First-principles data

## Ba3La3InO9 in R3
PBEsol results
electron effective mass m*: 0.47 m_0

## Sc2Ni3IrSn4 in P-4m2
r2SCAN results
spin contribution to the total magnetic moment with SOC: 0.48 μB per formula unit